Calculated properties

## CdSO3 (space group P21/c)
r2SCAN results
unit cell volume (20 atoms): 277.6 Å³

## Ni2GaAl (space group Fm-3m)
PBEsol results
unit cell volume: 188.3 Å³
number of formula units Z: 4
volume per atom: 11.77 Å³

## HfVGa (space group P4/nmm)
r2SCAN results
unit cell volume (6 atoms): 100.3 Å³

## SnPt3S8 (space group P-3m1)
rev-vdW-DF2 results
unit cell volume (12 atoms): 232.6 Å³